Calculations on Cu3Se8 [R-3] with r²SCAN yield an Im ε_inter at ħω = 0.5 eV of 40, an Im ε_inter at ħω = 0.75 eV of 21, an Im ε_inter at ħω = 1 eV of 14, an Im ε_inter at ħω = 1.25 eV of 10, an Im ε_inter at ħω = 1.5 eV of 6.6 and an Im ε_inter at ħω = 2 eV of 4.0.

With r²SCAN, we obtain for Ga₂YZn [Cmcm, orthorhombic] an Im ε_inter at ħω = 0.5 eV of 36, an Im ε_inter at ħω = 0.75 eV of 35, an Im ε_inter at ħω = 1 eV of 38, an Im ε_inter at ħω = 1.25 eV of 32, an Im ε_inter at ħω = 1.5 eV of 27 and an Im ε_inter at ħω = 2 eV of 28.

With r2SCAN+rVV10, we obtain for Zn2SnSb2 [I4cm] an Im ε_inter at ħω = 3 eV of 21 and an Im ε_inter at ħω = 5 eV of 6.3.

With r²SCAN, we obtain for AlCCoFe₂ [P4/mmm, tetragonal] an Im ε_inter at ħω = 3 eV of 11 and an Im ε_inter at ħω = 5 eV of 10.